Computed values

HSE06 hybrid DFT gives a (10-10)-oriented Cu<sub>4</sub>Ag<sub>5</sub> surface [P31m] (4.1 Å thick film) a vacuum work function of 4.22 eV.
r2SCAN meta-GGA predicts that a (113)-oriented ZnIr<sub>4</sub>Zr surface [P4/mmm] has a vacuum work function of 4.77 eV.
r2SCAN meta-GGA predicts that the (103) surface of Mo3Mn [P4/nmm] has a vacuum work function of 4.48 eV.
DFT-LDA predicts that a (10-11)-oriented SnAg<sub>6</sub>Mg<sub>8</sub> surface [R-3] (12.8 Å thick film) has a vacuum work function of 4.26 eV.